Simulation summary

[r2SCAN+rVV10] B0.946Al0.054N (space group P63/mmc), random alloy (remark: The cell didn't keep the structure that is given, since its atoms moved up to 1.0 Å from their sites, so its values are those of a distorted form): atomic volume = 9.0 A^3/atom